crystal, symmetry, system, method, remark, result
Ti5Sn, "Cmmm, No. 65", -, HISS, -, average DOS within approximately ±0.2 eV of the Fermi level 0.580 states/eV per atom
Nb3Ru, "Fm-3m, No. 225", -, r2SCAN meta-GGA, -, average DOS within approximately ±0.2 eV of the Fermi level 0.559 states/eV per atom; mean carrier speed at the Fermi energy 5.485 10⁵ m/s; arithmetic mean of the Voigt and Reuss shear moduli 88.26 GPa; Young's modulus (Voigt–Reuss–Hill average) 233.2 GPa; stiffness matrix element C11 388.6 GPa; stiffness matrix element C12 131.9 GPa
Ta2W(001), "I4/mmm, No. 139", 4.9 Å slab, mBEEF, doubtful, average DOS within approximately ±0.2 eV of the Fermi level 0.700 states/eV per atom
MgLaNi2Ga2, "P-3m1, No. 164", +0.8% (0001) biaxial strain, HSE06 hybrid DFT, -, average DOS within approximately ±0.2 eV of the Fermi level 0.427 states/eV per atom
TiMoPd, P4/nmm, on the lattice of VMoPd, DFT-LDA, -, average DOS within approximately ±0.2 eV of the Fermi level 0.628 states/eV per atom
Ag8In, I4/mmm, -, DFT (PBEsol), "doubtful: the k-mesh, or the interpolation on it, may be too coarse", average DOS within approximately ±0.2 eV of the Fermi level 0.275 states/eV per atom
ZnNiP, "F-43m, No. 216", -, HSE06 hybrid DFT, -, average DOS within approximately ±0.2 eV of the Fermi level 0.399 states/eV per atom; mean carrier speed at the Fermi energy 7.499 10⁵ m/s
SiIn, "Amm2, No. 38", -, DFT (PBEsol), doubtful, average DOS within approximately ±0.2 eV of the Fermi level 0.411 states/eV per atom
HfTi3Si4, Pmc21, "(010) surface, 10.1 Å film", r2SCAN+rVV10, -, average DOS within approximately ±0.2 eV of the Fermi level 0.682 states/eV per atom
tetragonal U3Si, -, -, MS-PBEl, -, average DOS within approximately ±0.2 eV of the Fermi level 1.988 states/eV per atom; total energy with respect to the Fmmm structure 0.640 meV/atom
Mn2Mo2Cr3Ru, "Pmmm, No. 47", under an applied pressure of 3 GPa, DFT (PBEsol), doubtful, average DOS within approximately ±0.2 eV of the Fermi level 1.026 states/eV per atom; spin polarisation in the vicinity of the Fermi level 27.13 %; maximum site-projected spin moment 2.747 μ_B
Pt4In3Sn, "I4/mmm, No. 139", -, DFT (PBEsol), -, average DOS within approximately ±0.2 eV of the Fermi level 0.377 states/eV per atom; arithmetic mean of the Voigt and Reuss shear moduli 15.37 GPa; Young's modulus (Voigt–Reuss–Hill average) 44.64 GPa; stiffness matrix element C11 187.3 GPa; stiffness matrix element C12 127.1 GPa; stiffness matrix element C13 152.7 GPa
YPtAg2, I4/mmm, "(100) surface, 6.0 Å film", HSE06 hybrid DFT, -, average DOS within approximately ±0.2 eV of the Fermi level 0.468 states/eV per atom
L12 NbIr3, -, -, DFT (PBEsol), -, average DOS within approximately ±0.2 eV of the Fermi level 0.394 states/eV per atom; mean carrier speed at the Fermi energy 6.090 10⁵ m/s; arithmetic mean of the Voigt and Reuss shear moduli 221.8 GPa; Young's modulus (Voigt–Reuss–Hill average) 549.2 GPa; stiffness matrix element C11 569.5 GPa; stiffness matrix element C12 238.7 GPa
Ga3AsSb2, P3m1, -, rSCAN, -, average DOS within approximately ±0.2 eV of the Fermi level 0.020 states/eV per atom
Fe3MgSn2, P6/mmm, -, optPBE-vdW, -, average DOS within approximately ±0.2 eV of the Fermi level 0.703 states/eV per atom; spin polarisation in the vicinity of the Fermi level -36.13 %; maximum site-projected spin moment 1.946 μ_B